Calculated properties

Crystal & Space group & Theory & Mean distance between the Au site and its first-shell neighbors [angstrom] \\
\hline
Ag$_{5}$Au$_{3}$ & P2/m, no. 10 & r2SCAN meta-GGA & 2.906 \\